Simulation summary

compound & space group & functional & remark & total spin moment [μB per formula unit] \\
\hline
chalcopyrite MgP2Si & I-42d, #122 & r2SCAN meta-GGA & - & 0.00 \\
NiPd5 & C2/m & r2SCAN meta-GGA & - & 2.85 \\
Sc4Ti2N & I4/mmm & r2SCAN meta-GGA & another spin order may be lower & 6.15 \\
MgEr & Pm-3m & LDA (VWN) & other calculations of this phase find no net moment & 2.26 \\